DFT results

According to r²SCAN, tetragonal Ti$_3$WNi$_2$ (P4/mmm, #123) has a unit cell volume (Z = 1) of 85.60 Å³ and a volume per atom of 14.27 Å³.
According to r2SCAN+rVV10, triclinic Mg$_3$Cd$_2$In$_6$ (P$\bar{1}$, #2) has a volume of the conventional unit cell of 256.1 Å³, a number of formula units Z of 1 and a volume per atom of 23.28 Å³.
According to PET-MAD-S 1.6 (machine-learned potential), tetragonal ordered CdSe$_{0.5}$Te$_{0.5}$ (P4/nmm, #129) has a unit cell volume of 206.2 Å³ and a number of atoms in the cell of 8.
According to HSE06, tetragonal ZnSb$_2$ (I4$_1$22, #98) has a unit cell volume (12 atoms) of 335.5 Å³.
According to r2SCAN+U, LiNiScAsO6 (R3) has a conventional cell volume (hexagonal axes, Z = 3) of 294.9 Å³.
According to r²SCAN, RuSi (P21/c) has a unit cell volume (8 atoms) of 103.4 Å³ and a volume per atom of 12.93 Å³.
According to PBEsol, tetragonal Nb$_2$RuAg (P4/mmm, #123) has a volume of the unit cell (Z = 1) of 65.09 Å³.
According to PBE, tetragonal Sr$_2$TiSnO$_6$ (I4/m, #87) has a volume of the unit cell of 259.6 Å³ and a number of atoms in the cell of 20.
According to PBEsol, CuPt-ordered In$_{0.5}$Ga$_{0.5}$Sb (R3m, #160) has a unit cell volume (hexagonal axes) of 379.2 Å³ and a number of atoms in the cell of 12.
According to PET-OMAD-S (machine-learned potential), rhombohedral Cs$_6$BiSbTe$_6$ (R3m, #160) has a cell volume (hexagonal axes) of 1912 Å³ and a number of formula units Z of 3.
According to r2SCAN+rVV10, trigonal AuSnAs (P3m1, #156) has a cell volume V (3 atoms) of 64.52 Å³ and a volume per atom of 21.51 Å³.
At the PBEsol level, monoclinic W$_4$CuAgAl$_6$ (C2/m, #12) shows a cell volume (24 atoms) of 354.4 Å³.